When tetragonal Ac2AlFeO6 (P4/mbm) is calculated with r²SCAN+U, the unit cell volume (20 atoms) is 242.2 Å³.
When gamma-Si3N4 (Fd-3m) is calculated with PBE, the unit cell volume is 472.6 Å³ and the number of formula units Z is 8.
We ran PBE+D4 on monoclinic As2SeTe2 (C2/m) and found that its unit cell volume (Z = 4) is 520.9 Å³.
When Y4Te3SeS3 (C2) is calculated with PBEsol, the unit cell volume is 598.3 Å³ and the number of formula units Z is 2.
When triclinic Ge3Y2 (P-1) is calculated with r2SCAN, the unit cell volume (Z = 4) is 432.6 Å³ and the volume per atom is 21.63 Å³.
When rhombohedral C2NbZr (R-3m) is calculated with PBEsol, the unit cell volume (hexagonal axes, 12 atoms) is 141.5 Å³ and the volume per atom is 11.79 Å³.
We ran revTPSS on cubic CuSe (copper monoselenide) (F-43m) and found that its unit cell volume (8 atoms) is 160.5 Å³.
We ran PBEsol on YZrCu2Ga2 (P-6m2) and found that its unit cell volume is 104.6 Å³ and its number of formula units Z is 1.
We ran PBEsol on Rb2UO4 (I4/mmm) and found that its unit cell volume is 261.1 Å³, its number of atoms in the cell is 14 and its volume per atom is 18.65 Å³.
We ran PBE on hexagonal Al3C3Hf (P63/mmc) and found that its unit cell volume (Z = 2) is 163.4 Å³.
When tetragonal Co3Sn2Zr2 (P-4m2) is calculated with r2SCAN, the unit cell volume (Z = 1) is 119.1 Å³.
When monoclinic GeO7Sc2Ti (Cm) is calculated with PBE, the unit cell volume (Z = 2) is 289.4 Å³ and the volume per atom is 13.15 Å³.
We ran PBEsol on Cu3Au-type NaPb3 and found that its unit cell volume is 114.0 Å³, its number of formula units Z is 1 and its volume per atom is 28.50 Å³.
We ran PET-OMat-S (machine-learned potential) on tetragonal GaIn2Zr3 (P4/mmm) and found that its unit cell volume is 126.5 Å³ and its number of atoms in the cell is 6.
We ran PBEsol on Cs2K3NaH4F2 (C2) and found that its unit cell volume is 546.4 Å³ and its number of formula units Z is 2.
We ran r2SCAN on monoclinic C3Ta5 (Cm) and found that its unit cell volume is 1265 Å³ and its number of atoms in the cell is 96.